DFT results

monoclinic NiTi₂ZrSi₄ [Pm, No. 6], biaxially strained by -2.4% in the (001) plane by DFT (PBEsol) → maximum first-shell bond length around silicon 2.740 Å, strain component in the direction normal to (001) 4.608 %